DFT results

HSE06 + spin-orbit coupling gives hole transport in double perovskite Ca2MgTeO6 a highest power factor over relaxation time (300 K) of 14 ×10¹⁰ W/(m K² s), a highest power factor over relaxation time (600 K) of 17 ×10¹⁰ W/(m K² s) and a highest power factor over relaxation time (900 K) of 18 ×10¹⁰ W/(m K² s).